Crystal & Space group & Case & Method & Remark & Result \\
\hline
Ca4RuO6 & R-3c & - & r²SCAN & - & vib. free energy (50 K) 59 meV/atom; vib. free energy (100 K) 57 meV/atom; vib. free energy (200 K) 49 meV/atom; vib. free energy (298 K) 32 meV/atom; vib. free energy (600 K) -57 meV/atom; vib. free energy (1000 K) -233 meV/atom \\
wurtzite AlN & P63mc & Mg on Al's site next to S on N's site & PBE0 & - & (+/0) thermodynamic transition level above the valence band edge 0.65 eV \\
P4$_{2}$/mnm molybdenum dioxide (001) on top of Fmmm Cs$_{2}$P$_{3}$ (001) & - & - & r²SCAN+rVV10 & - & shortest interatomic distance across the interface 2.94 Å; interface dipole potential 2.95 eV \\
GaAgSr & P-6m2, #187 & - & r²SCAN & - & hyperbolic bandwidth 0.00 eV; average imaginary part of the interband relative permittivity (800–2500 nm) 20 \\
film of P4$_{2}$/mnm zinc fluoride (100) on P4mm barium titanate (110) & - & - & r²SCAN+rVV10 with HSE06 band edges & - & valence band offset (ZnF$_{2}$ relative to BaTiO$_{3}$) -2.11 eV; conduction band offset (ZnF$_{2}$ relative to BaTiO$_{3}$) 0.757 eV \\
sphalerite (ZnS) & - & sulfur-on-zinc antisite defect & r²SCAN with HSE06 band edges & - & (2+/+) thermodynamic transition level above the valence band edge 0.26 eV; (2+/+) thermodynamic transition level below the conduction band edge 3.11 eV; (+/0) thermodynamic transition level above the valence band edge 0.73 eV; (+/0) thermodynamic transition level below the conduction band edge 2.64 eV; (0/-) thermodynamic transition level above the valence band edge 1.98 eV; (0/-) thermodynamic transition level below the conduction band edge 1.39 eV \\
MgAu2In & Pmmn & - & r²SCAN & - & average volume per atom 18.6 Å³ per atom \\
Al$_{12}$Au$_{7}$Ca$_{2}$ & P-3, #147 & - & r²SCAN & - & d$_{NN}$(Au–Al) 2.60 Å; d$_{NN}$(Ca–Au) 3.20 Å \\
AuPdCa$_{2}$ & Immm, #71 & - & OFR2 & - & N(E) within ~0.4 eV of E$_{F}$ 0.442 states/eV per atom \\
VMn$_{2}$O$_{9}$ & P2$_{1}$, #4 & - & r²SCAN+U+rVV10 shifted to the HSE06 gap & - & long-wavelength refractive index 2.46; ion-clamped dielectric constant 6.06; real part of the complex refractive index at 589 nm 3.04; double refraction at long wavelengths 0.120; optical anisotropy Δn (589 nm) 0.499; direct absorption onset at α = 1 μm⁻¹ 2.12 eV \\
Dy3Sb5O12 & I-43m & (321) surface & r²SCAN & may be polar & γ$_{surf}$ 0.93 J m-2 \\
Y5SnTe4 & I4/m & neutral Te vacancy, 30-atom cell & GGA-PBEsol & - & N(E) within ~0.4 eV of E$_{F}$ 0.489 states/eV per atom \\